First-principles data

According to DFT (r2SCAN), Sr2Pt7Al12 in P-6 has an Im ε_inter at ħω = 3 eV of 12 and an Im ε_inter at ħω = 5 eV of 7.1.